Within HSE06 hybrid DFT, RaGe2O5 in P-1, triclinic is found to have a volume of the conventional unit cell (Z = 2) of 226.9 Å³ and a volume per atom of 14.18 Å³.